1. ZrTiMnRu [F-43m]: r²SCAN (remark: doubtful; another spin order may be lower) magnetic moment 0.85 μB per formula unit
2. Ca2ZrO4 [Pbam]: r²SCAN magnetic moment 0.00 μB per formula unit
3. Nb3Cu2Bi2 [I4/mmm]: r²SCAN magnetic moment 0.00 μB per formula unit
4. CrPo2 [Pnnm]: r²SCAN+rVV10 magnetic moment 0.00 μB per formula unit
5. HfBeGa2 [P4/mmm]: r²SCAN magnetic moment 0.00 μB per formula unit
6. Mg3Tl2Sn3As8 [P-42m]: r²SCAN+rVV10 magnetic moment 0.00 μB per formula unit
7. MgZn2AlN3 [P2/m]: r²SCAN magnetic moment 0.00 μB per formula unit
8. chalcopyrite-type zinc tin antimonide: HSEsol magnetic moment 0.00 μB per formula unit
9. TiO(C4O4) [P1]: r²SCAN+rVV10 magnetic moment 0.00 μB per formula unit
10. dicesium molybdate [C2/m]: HSE06 magnetic moment 0.00 μB per formula unit
11. CsNi2Ge2 [I4/mmm]: r²SCAN magnetic moment 0.00 μB per formula unit
12. Re3Os4N [P-6m2]: r²SCAN magnetic moment 0.00 μB per formula unit
13. Ti2FeCo [P4/mmm]: r²SCAN (remark: doubtful) magnetic moment 0.99 μB per formula unit
14. Nb5WPb2 [P4mm]: r²SCAN magnetic moment 0.00 μB per formula unit
15. Mn3Ni2Ga7 [C2/c]: PBE magnetic moment 0.00 μB per formula unit
16. WMo3Si8 [C222]: r²SCAN magnetic moment 0.00 μB per formula unit
17. Y5InAs4 [Cmcm]: r²SCAN magnetic moment 0.00 μB per formula unit
18. KLi2Ba4Ru2H15 [P-3m1]: r²SCAN magnetic moment 0.00 μB per formula unit
19. TlBa2O3Br [P4/nmm]: r²SCAN magnetic moment 0.00 μB per formula unit
20. TiVGa [Cmcm]: PBE magnetic moment 0.00 μB per formula unit
21. Hf2Ga2C [P-3m1]: r²SCAN magnetic moment 0.00 μB per formula unit
22. antimony(III) fluoride [R-3]: r²SCAN+D4 magnetic moment 0.00 μB per formula unit
23. FePb2TaO6 [Fm-3m]: PBEsol (remark: doubtful: the run may have ended in a false, metastable or unconverged electronic or spin state; another spin order may be lower) magnetic moment 1.66 μB per formula unit
24. BaSm2Mo4O16 [C2/c]: HSE06 (remark: 4f moments left out) magnetic moment 0.00 μB per formula unit